Calculated properties

According to r²SCAN, tetragonal Cu$_2$DyO$_2$Se$_2$Tb [P4mm] (remark: 4f levels left out) has a ΔE$_{hull}$ of 8 meV/atom and a calculated density of 8.11 g/cc.

According to r²SCAN, hexagonal Pd$_3$W [P6$_3$/mmc] has a calculated density of 14.05 g/cc, a decomposition energy (negative if stable) of 148 meV/atom, a cohesive energy of 5.01 eV/atom and a Fermi-level density of states of 0.73 per eV per atom.

According to HSE, monoclinic Ba$_6$ClF$_{24}$In$_4$NO [Pm] has a calculated smallest direct gap of 2.17 eV.

At the r²SCAN level, CrN [F-43m] shows a density of states at the Fermi level of 0.31 per eV per atom.

At the r2SCAN+rVV10 level, monoclinic Br$_4$Cl$_2$Cs$_2$Pu [C2/m] shows a m$_e$* of 39.00 m₀.

According to HSE06 with spin–orbit coupling, mobile electrons in monoclinic F$_8$GeSr$_2$ [C2/m] has a S (900 K, doping 1e+18 cm⁻³) of -583 μV/K, a S (900 K, doping 1e+19 cm⁻³) of -386 μV/K, a S (900 K, doping 1e+20 cm⁻³) of -197 μV/K and a S (900 K, doping 1e+21 cm⁻³) of -62 μV/K.

According to r²SCAN, a neutral vacancy on the aluminum sublattice (site 1 of 7) in monoclinic Al$_7$Co$_3$Ni$_4$ [Pm] (vs. pure elements, 28 atoms/cell) has a ΔE$_f$ of 3.02 eV.

According to r²SCAN, triclinic CuMo$_3$S$_4$ [P$\bar{1}$] has a C11 of 177 GPa, a C12 of 44.9 GPa, a C13 of 75.6 GPa, a C22 of 162 GPa, a C23 of 50.9 GPa and a C33 of 182 GPa.

At the r²SCAN level, orthorhombic Ca$_4$Ge$_3$Pt [Pmm2] shows a shear modulus G of 29.5 GPa, a Young's modulus of 74.4 GPa, a Poisson's ratio of 0.26, a calculated density of 4.83 g/cc, a bulk modulus of elasticity of 51.8 GPa and a universal elastic anisotropy index of 0.12.

According to r²SCAN, the (221) surface of Mo2IrB2 [Pnnm] has a vacuum work function of 4.93 eV.

At the GGA-PBEsol level, tetragonal Cu$_2$RhZn$_4$ [I4/mmm] (remark: without LO-TO splitting) shows a top zone-centre optical mode of 275 cm⁻¹.

At the PBEsol+D3(BJ) level, Mg2Hg3Se3Te2 [R3m] (+3% biaxial strain in the (0001) plane) shows a calculated band-gap energy of 0.00 eV.